Computed values

Calculations on Ni2SeS [P21/m] with r²SCAN+rVV10 yield an average volume per atom of 15 Å3/atom.

With r²SCAN+rVV10, we obtain for Pd7Se2 (100) (P21/c) on a Ru (0001) (P63/mmc) substrate an interface separation energy of 3.56 J/m2, a d_min (film–substrate) of 2.56 Å and a contact potential difference (CPD) of -0.195 eV.

With DFT (r2SCAN), we obtain for ZrPdSr2O6 [P21/c, #14] a pressure coefficient of the band gap dE_g/dP of 22.7 meV/GPa, a calculated volume deformation potential of the band gap a_V of -3.85 eV, a calculated hydrostatic deformation potential of the lowest direct gap (dE/d ln V) of -3.81 eV and a bulk modulus (K) of 170 GPa.

With DFT (r2SCAN), we obtain for the (101) surface of NdCoSi3 [I4mm] (ending in half a plane of Nd over Si) an averaged surface energy E_surf of 1.46 J/m2 and an isotropic part of the mean tensile surface stress of 2.0 N/m.

Calculations on the TlI (001) (Cmcm)/AlP (110) (F-43m) interface with r²SCAN+rVV10 with HSE06 band edges yield a valence band lineup (TlI measured from AlP) of -0.28 eV.

With SevenNet-0 (machine-learned potential), we obtain for Ag3ScAs2O8 [C2/m, #12] (under an applied pressure of 4 GPa) an average volume per atom of 13 Å3/atom.

With r²SCAN+U, we obtain for VInLi2F6 [P1, #1] a 300 K effective density of valence-band states N_V of 4.3e+20 per cm³, a splitting between the top valence band and the next same-spin band of 0.02 eV and a ΔE to VB top of opposite spin of 0.64 eV.

With DFT (PBEsol), we obtain for In2AlMnCa [P4/mmm, #123] (remark: not the ground state; doubtful) an average volume per atom of 23 Å3/atom.

Calculations on In2Zn2S5 [P63mc, #186] with r²SCAN+rVV10 and r²SCAN yield an elastic stiffness C11 of 109 GPa, an elastic stiffness C12 of 48.8 GPa, an elastic stiffness C13 of 40.2 GPa, an elastic stiffness C33 of 94.9 GPa and an elastic stiffness C44 of 16.8 GPa.

With r²SCAN+rVV10, we obtain for Tl3Mn2ZrTe6 [C2/m] an absolute local spin moment on Mn including SOC of 4.37 μB and a total spin magnetization with SOC of 9.36 μB per formula unit.

Calculations on Pt3MgO8 [R-3m, #166] with r²SCAN+D3(BJ)-ATM yield a formation energy from the elements of -0.8 eV atom⁻¹.

With DFT (r2SCAN), we obtain for the (012) NiZrHfP surface [P21/m, #11] (spin polarization neglected) a surface energy γ of 1.8 J/m2.

Calculations on YSi (111) (Cmcm) on a ZnS (110) (F-43m) substrate with r²SCAN+rVV10 (remark: this method failed a lab check: work of separation) yield an interface separation energy of 1.35 J/m2.

With DFT (r2SCAN), we obtain for the (001) surface of ScMn2Ga5 [I4/mmm] (ending in 2 Ga over Mn and, on the other side, ending in ScGa over 2 Ga) an averaged surface energy E_surf of 1.29 J/m2 and an isotropic part of the mean tensile surface stress of 1.1 N/m.

Calculations on AuGeTeO6 [C2/c, #15] with hybrid DFT (HSE06) yield a maximum absolute site-projected moment within Au spheres of 0.55 μB.

With DFT (r2SCAN), we obtain for PdNiNb2 [P4/mmm, #123] a V_zz at the Nb nucleus of -1.76 ×10²¹ V/m², a Nb quadrupolar asymmetry parameter η_Q of 0.00, a Nb quadrupolar coupling constant C_Q (absolute value) of 13.6 MHz, a Nb NQR frequency ν_NQR (highest line) of 2.27 MHz, a V_zz at the Ni nucleus of -2.00 ×10²¹ V/m² and a Ni quadrupolar asymmetry parameter η_Q of 0.00.